Calculations on MoWTeSe3 [P3m1] with r2SCAN shifted to the HSE06 gap + SOC yield a computed onset–gap separation (E_onset − E_gap) of 0.61 eV, a direct absorption edge (α = 10 μm⁻¹) of 1.79 eV, a direct absorption coefficient at 589 nm of 17 per μm and a maximum theoretical PV efficiency for a 0.5-micrometer-thick absorber (direct absorption only) of 13.6 %. Calculations on C14H16Ag2N6O8 [P-1] with r2SCAN+D3(BJ) yield a computed minimum direct band gap of 3.079 eV. Calculations on RbV3O6(SeO3)2 [P63] with HSE yield a computed Eg^dir of 4.09 eV and a computed Eg (with SOC) of 4.02 eV. Calculations on Zr5Al3C(10-10)/AlInN2(100) [wurtzite (11-20)] with r2SCAN+rVV10 yield a shortest distance across the interface of 1.82 Å and an interface dipole potential step ΔV of 0.40 eV.